[r²SCAN+rVV10] Cl5KNOOs (space group P21/m, No. 11): average QTAIM charge of K = 0.88 e, average QTAIM charge of Os = 1.74 e, average QTAIM charge of O = -0.32 e, average QTAIM charge of N = 0.19 e, average QTAIM charge of Cl = -0.50 e
[r2SCAN meta-GGA] intermetallic Mg3Ag3Ga2 (space group P-62m, No. 189): average QTAIM charge of Mg = 1.57 e, average QTAIM charge of Ag = -0.81 e, average QTAIM charge of Ga = -1.14 e
[r2SCAN meta-GGA] thallium chromium protactinium sulfide (Tl3Cr2PaS6) (space group C2/m, No. 12): average QTAIM charge of Tl = 0.36 e, average QTAIM charge of Cr = 1.36 e, average QTAIM charge of Pa = 2.31 e, average QTAIM charge of S = -1.02 e
[r²SCAN+rVV10] SrBi3O4I3 (space group I4mm): average QTAIM charge of Sr = 1.57 e, average QTAIM charge of Bi = 1.78 e, average QTAIM charge of O = -1.27 e, average QTAIM charge of I = -0.61 e
[r²SCAN+rVV10] C9H17B9FeO2 (space group P-1, No. 2): average QTAIM charge of Fe = 0.88 e, average QTAIM charge of H = -0.30 e, average QTAIM charge of B = 0.86 e, average QTAIM charge of C = -0.12 e, average QTAIM charge of O = -1.19 e
[r2SCAN meta-GGA] intermetallic SrRu2Al9 (space group P6/mmm, No. 191): average QTAIM charge of Sr = 1.39 e, average QTAIM charge of Ru = -5.36 e, average QTAIM charge of Al = 1.04 e
[r²SCAN+U] lithium cobalt scandium fluoride (LiCoScF6) (space group P-31c, No. 163): average QTAIM charge of Li = 0.93 e, average QTAIM charge of Co = 1.53 e, average QTAIM charge of Sc = 2.24 e, average QTAIM charge of F = -0.78 e
[r²SCAN+U] α-Cr2O4Sr: average QTAIM charge of Sr = 1.62 e, average QTAIM charge of Cr = 1.82 e, average QTAIM charge of O = -1.32 e
[r²SCAN+rVV10] WMoTeSe2S (space group P3m1): average QTAIM charge of W = 0.91 e, average QTAIM charge of Mo = 1.21 e, average QTAIM charge of Te = -0.31 e, average QTAIM charge of Se = -0.56 e, average QTAIM charge of S = -0.69 e
[r2SCAN meta-GGA] LaSi10 (space group P63/mmc): average QTAIM charge of La = 1.53 e, average QTAIM charge of Si = -0.15 e
[r²SCAN+rVV10] barium cerium neptunium sulfide (Ba2CeNpS6) (space group P21/c, No. 14): average QTAIM charge of Ba = 1.53 e, average QTAIM charge of Ce = 1.96 e, average QTAIM charge of Np = 2.04 e, average QTAIM charge of S = -1.18 e
[r2SCAN meta-GGA] manganese cobalt silicide (Mn2CoSi) (space group Pmmm, No. 47): average QTAIM charge of Mn = 0.33 e, average QTAIM charge of Co = -0.37 e, average QTAIM charge of Si = -0.29 e